Simulation summary

Sn on Hf's site next to Sr on Hf's site in monoclinic HfO2 [P21/c] was studied in HSE06 (remark: the host may rearrange around Sn_Hf–Sr_Hf(0)), where its metastable transition level above valence band (0/-1) equals 1.32 eV and its metastable transition level below conduction band (0/-1) equals 4.36 eV.